First-principles data

GGA-PBE run on CdMgSSe in #25 finished: volume of the conventional unit cell = 105.5 Å³, number of formula units Z = 1
GGA-PBEsol run on AlMoNiB2 in #12 finished: cell volume (Z = 4) = 208.2 Å³
r2SCANh run on Ti2HgO5 in #2 finished: unit-cell volume = 263.4 Å³, number of formula units Z = 2
GGA-PBEsol run on ZnAuHf4N2 in #187 finished: cell volume (8 atoms) = 123.2 Å³
GGA-PBE run on AgLiBrI in #160 finished: unit cell volume (hexagonal axes, Z = 3) = 315.6 Å³
r²SCAN run on CoFe8Y3 in #166 finished: unit-cell volume (hexagonal axes) = 562.7 Å³, number of formula units Z = 3, volume per atom = 15.63 Å³
rVV10 run on Pd2EuSi2 in #139 finished: unit cell volume (10 atoms) = 182.9 Å³
HSE run on Ca2PbO4 in I4/mmm finished: unit cell volume = 210.5 Å³, number of atoms in the cell = 14